DFT results

[r2SCAN meta-GGA] GdIr₅ (space group P6/mmm): density = 17.91 g/cm³, energy above competing phases = 125 meV/atom, cohesive energy = 6.90 eV/atom, states at Fermi level = 1.22 per eV per atom